{"compound": "Zr2Ti2C3", "space_group": "R-3m", "method": "PBEsol+DMFT", "largest screened d-shell local moment in the paramagnetic phase [Bohr magnetons]": 0.144, "largest instantaneous d-electron local moment [Bohr magnetons]": 1.533, "quasiparticle mass enhancement 1/Z": 1.135}
{"compound": "SrCO3", "space_group": "P21/m", "method": "PBEsol", "electron band mass [mₑ]": 1.26}
{"compound": "HgIn4P4S", "space_group": "R3m", "system": "N on S's site, in the growth that favours it most", "method": "r2SCAN+rVV10 with HSE06 band edges", "formation energy at the VBM for charge state +1 [eV]": 3.74, "formation energy at the VBM for charge state 0 [eV]": 3.67, "formation energy at the VBM for charge state -1 [eV]": 3.71}
{"compound": "rhombohedral BiAlO3", "space_group": "R3c", "system": "holes", "method": "HSE06 + SOC", "peak relaxation-time-normalized power factor at 300 K [×10¹⁰ W/(m K² s)]": 24, "peak relaxation-time-normalized power factor at 600 K [×10¹⁰ W/(m K² s)]": 45, "peak relaxation-time-normalized power factor at 900 K [×10¹⁰ W/(m K² s)]": 54}